formula	symmetry	method	σ_abs/V for a small spherical nanoparticle in water at λ = 400–700 nm [μm²/μm³]	σ_abs/V for a small spherical nanoparticle in water at λ = 700–1350 nm [μm²/μm³]
RhIrPt	P4/nmm	r2SCAN	7.6	1.5
Sr3Pt7B2	R-3m, rhombohedral	r2SCAN	21	3.9
Sr2PdCu3As4	P-4m2, tetragonal	r2SCAN	23	8.9
HfRhAu2	Cmcm, orthorhombic	r2SCAN	9.8	4.0
Cr3N2	R-3c, rhombohedral	r2SCAN	15	4.5
FeInO	P4/mmm	r2SCAN+rVV10	26	3.1
CaY2Cu3	P4/mmm	r2SCAN	32	6.2
La2PtZn3Ge4	P-4m2, tetragonal	r2SCAN	14	4.0